GaVSe$_{4}$ (P-1, triclinic) was studied in PET-OMat-S (machine-learned potential), where its volume of the conventional unit cell equals 514.5 Å³ and its number of atoms in the cell equals 24. Within r2SCAN+D3(BJ), CdClI (P2$_{1}$/m, monoclinic) is found to have a volume of the conventional unit cell (Z = 2) of 189.6 Å³. Ba$_{2}$Pd$_{4}$As$_{3}$Sb (P-4m2, tetragonal) was studied in r2SCAN+SOC, where its volume of the conventional unit cell equals 219.6 Å³ and its number of formula units Z equals 1. CsCo$_{2}$As$_{2}$ (I4/mmm, tetragonal) was studied in r²SCAN, where its volume of the conventional unit cell (Z = 2) equals 214.7 Å³. EuTa7O19 (P-6c2) was studied in r²SCAN, where its volume of the conventional unit cell equals 668.5 Å³ and its number of atoms in the cell equals 54. FeCd13 (C2/m) was studied in PET-OMat-S (machine-learned potential), where its volume of the conventional unit cell equals 610.3 Å³ and its number of atoms in the cell equals 28. Within r2SCAN+rVV10, K$_{3}$Ba$_{2}$La$_{3}$Pt$_{4}$Zn$_{4}$C$_{12}$ (P-3m1, trigonal) is found to have a volume of the conventional unit cell (Z = 1) of 572.6 Å³ and a volume per atom of 20.45 Å³. Within GFN1-xTB (tight binding), hcp Sn (P63/mmc) is found to have a volume of the conventional unit cell of 40.06 Å³, a number of atoms in the cell of 2 and a volume per atom of 20.03 Å³. HgC$_{4}$F$_{6}$ (P-1, triclinic) was studied in rev-vdW-DF2, where its volume of the conventional unit cell equals 160.8 Å³ and its number of formula units Z equals 1. NbHfCN (I-4m2, tetragonal) was studied in HISS, where its volume of the conventional unit cell equals 181.5 Å³ and its number of atoms in the cell equals 16. Within r²SCAN, Cs$_{3}$Pd$_{6}$Se$_{8}$ (Amm2, orthorhombic) is found to have a volume of the conventional unit cell of 1052 Å³ and a number of formula units Z of 2. cerium(III) vanadium(III) oxide (Pm-3m, cubic) was studied in TPSS (remark: doubtful), where its volume of the conventional unit cell (5 atoms) equals 58.17 Å³.